First-principles data

- InEuF6 (Fm-3m): r2SCAN meta-GGA absolute difference between majority- and minority-spin VBM energies 1.67 eV, energy separation between the spin-up and spin-down conduction band minima 3.72 eV
- TiP3O9 (titanium metaphosphate) (Cc): r2SCAN+U absolute difference between majority- and minority-spin VBM energies 2.86 eV, energy separation between the spin-up and spin-down conduction band minima 0.64 eV